Calculated properties

tetragonal Y2MoO6 (P42/mnm) was studied in r2SCAN meta-GGA, where its average potential for lithium uptake down to 0.05 V equals 1.40 V, its Li storage capacity down to 0.05 V equals 435 mAh/g and its volume change on Li uptake down to 0.05 V equals 34 %.